Simulation summary

Q: What does r2SCAN give for Lu5Ge3 (space group P63/mcm) (remark: metallic, and in good metals electrons carry most of the heat)?
A: The bulk/shear modulus ratio is 1.29, the longitudinal acoustic velocity is 4.13 km s⁻¹, the shear sound velocity is 2.55 km s⁻¹, the average sound velocity is 2.82 km s⁻¹, the TD is 296 K and the κ_min is 0.64 W/mK.

Task: estimate the r2SCAN result for tetragonal NiRuIrPt (space group P4mm).
Answer: net magnetization 0.2 μ_B/atom